Simulation summary

formula, symmetry, method, σ_abs/V for a small spherical nanoparticle in water at λ = 400–700 nm [μm²/μm³], σ_abs/V for a small spherical nanoparticle in water at λ = 700–1350 nm [μm²/μm³]
YTeSe, Immm, r2SCAN+rVV10, 14, 2.1
Zr2Ru5ZnSi2 (zirconium ruthenium zinc silicide), P4/mbm, DFT (r2SCAN), 10, 3.8
YRhH3, Cmcm, DFT (r2SCAN), 23, 2.5
YMg4Ni, Pmma, DFT (r2SCAN), 19, 4.7
Y4Rh3Si (yttrium rhodium silicide), Pmm2, DFT (r2SCAN), 16, 4.3
NiPdB (nickel palladium boride), P21/m, DFT (r2SCAN), 15, 5.4
Ca-Pd-Sn compound Ca2PdSn8, P4/mmm, DFT (r2SCAN), 11, 2.0
Ta-Fe-Ir-Ga compound TaFeIrGa, F-43m, DFT (r2SCAN), 7.9, 4.5
HfAgSi (hafnium silver silicide), P-6m2, DFT (r2SCAN), 12, 3.6
Y-Mg-Cu-Ga compound YMgCu2Ga2, P-3m1, DFT (r2SCAN), 22, 4.4
MgZn2-type Pb2K, -, DFT (r2SCAN), 26, 4.2
Nb3Cu4Si4 (niobium copper silicide), Immm, DFT (r2SCAN), 9.8, 4.5
Ca-Au-Zn-Ga compound Ca2Au4ZnGa3, P-4m2, DFT (r2SCAN), 25, 4.6
SnBiSb (tin bismuth antimonide), P3m1, r2SCAN+rVV10, 3.3, 0.72
Zr-Zn-Ga-Al compound ZrZnGaAl, Pmmm, DFT (r2SCAN), 9.6, 7.4
ScHf2Ir3, P4/mmm, DFT (r2SCAN), 15, 5.5
Ti3CS, Cmcm, DFT (r2SCAN), 17, 4.8
Sc-Mg-Pd compound ScMgPd, Cmcm, DFT (r2SCAN), 26, 6.5
La-Ni-Zn compound La3Ni2Zn2, C2/m, DFT (r2SCAN), 19, 5.1
Mg-Zr-Ti compound MgZr3Ti, C2/m, DFT (r2SCAN), 13, 3.8
Ti-Fe-Ru compound Ti3Fe2Ru, P4/mmm, DFT (r2SCAN), 7.6, 3.5
Sc-Pd-Au compound Sc3Pd2Au2, C2/m, DFT (r2SCAN), 17, 7.2
Ba-Mg-Zn-Ga compound Ba2Mg4ZnGa3, P-4m2, DFT (r2SCAN), 21, 7.0
Ca4Pd3Zn, I4/mcm, DFT (r2SCAN), 31, 5.8
Pd-Au compound PdAu3, I4/mmm, DFT (r2SCAN), 22, 5.6
Y-Pd-Au compound Y2PdAu, P21/m, DFT (r2SCAN), 27, 6.2
CrNi5Sb (chromium nickel antimonide), P4/mmm, DFT (r2SCAN), 13, 3.1
Ca2Pd3GeSi4, P-4m2, DFT (r2SCAN), 21, 6.4
Zr3Pd2, P4/mbm, DFT (r2SCAN), 19, 4.1
Ca-Ag-In compound CaAg2In, Fm-3m, DFT (r2SCAN), 33, 4.2
gray arsenic, -, r2SCAN+rVV10, 7.9, 3.7
Zr2PdZn6, P-3m1, DFT (r2SCAN), 18, 5.0